{"formula": "rhombohedral InAlO3", "sg": "No. 160", "xc": "PBEsol", "electron band mass [m_0]": 0.26}